At the AM05 level, trigonal C₄HfSiTa₂ (P3m1, trigonal) (remark: doubtful: it includes the strain energy of another functional's geometry) shows a formation energy from the elements of 0.0 eV/atom.